[r²SCAN+rVV10] triclinic Na2B2O4(OH)4·6H2O (space group P-1): theoretical min. direct gap = 4.84 eV
[r²SCAN+rVV10] monoclinic (NH3)2·H2O (space group P21/c): theoretical min. direct gap = 5.10 eV
[HSE06+D3] rhombohedral Mg5SSe3Te (space group R3m): theoretical min. direct gap = 2.16 eV, theoretical band gap in the presence of spin-orbit coupling = 0.76 eV, energy above the lowest-energy combination of other phases = 38 meV atom⁻¹
[HSE06] tetragonal GeSe4Si (space group P-42m): theoretical min. direct gap = 0.82 eV